Simulation summary

Formula & Space group & Method & Result \\
\hline
Ba2MnSe3 & Pnma & r²SCAN+rVV10 & me* along b 0.46 mₑ; electron m* (∥ a) 0.68 mₑ; electron effective mass me* along the c direction 0.82 mₑ \\
Y6Ge2SiTe3 & C2/m & DFT-HSE06 & computed energy band gap 0.00 eV \\
Sc2WRh9 & P4/mmm & DFT-r2SCAN & interband part of Im ε(ω) at a photon energy of 3 eV 28; interband part of Im ε(ω) at a photon energy of 5 eV 8.6 \\
WRh2Pt6 & P4_2/mnm & DFT-r2SCAN & D(EF) with spin-orbit interaction 0.97 per eV per atom; cohesive energy including spin-orbit coupling 5.67 eV per atom \\